DFT results

r2SCAN predicts that a substitutionally disordered alloy of CoFeMnAl (space group Fm3̄m) (remark: The cell didn't keep the structure that is given, since it was strained by 4%, so its values are those of a distorted form) has a mean bond length d_av(Co–Mn) of 2.49 Å, a mean bond length d_av(Co–Al) of 2.50 Å, a mean bond length d_av(Fe–Mn) of 2.57 Å and a mean bond length d_av(Fe–Al) of 2.56 Å.